First-principles data

Gd2InGe2 (P4/mbm) was studied in r²SCAN, where its largest spin moment within a sphere equals 7.12 μB and its best other order less best altermagnet equals -24 meV per magnetic atom.

Within r²SCAN, Y2Zn5Sn (Cmcm) is found to have a states at the Fermi level per eV per atom of its element (Y 4d) of 0.79, a states at the Fermi level per eV per atom of its element (Zn 3d) of 0.008, a states at the Fermi level per eV per atom of its element (Sn 5s) of 0.006 and a states at the Fermi level per eV per atom of its element (Sn 5p) of 0.14.

Within r²SCAN+rVV10 with HSE06 band edges, an O-site vacancy (V_O) in BiO(NO3) (bismuthyl nitrate) (Pcca) (4d site at (0.25, 0, 0.01)) (remark: further charges may be stable) is found to have a zero phonon line (hole capture at charge 0) of 2.52 eV, a relaxation energy (hole capture at charge 0) of 0.82 eV, a mean phonon energy (hole capture at charge 0) of 43 meV, a lower bound on the Huang Rhys factor (hole capture at charge 0) of 19.1, a classical barrier to nonradiative capture (hole capture at charge 0) of 0.89 eV and an emission peak if radiative (hole capture at charge 0) of 1.71 eV.

Within r²SCAN+U, ScMoF6(110) (Fm-3m) (half a layer of F termination above ScMoF2) is found to have a moment within spheres of topmost atoms (Mo) of 1.52 μB.

Within r²SCAN+rVV10, Ag3ReBr7 (Cm) is found to have a distance to the next valence band of its spin of 0.09 eV.

Zr4PdZn (Cmmm) was studied in GGA-PBEsol, where its lowest optical phonon at the zone centre (negative if imaginary) equals 55.65 cm⁻¹.

Within SCAN, chalcopyrite BeSiN2 (I-42d) is found to have a formation energy of -1.46 eV per atom.

Within r²SCAN, Ba2Pd6CuP (R-3m) is found to have a mean Bader charge (Ba) of 1.31 e, a mean Bader charge (Pd) of -0.41 e, a mean Bader charge (Cu) of -0.07 e and a mean Bader charge (P) of -0.11 e.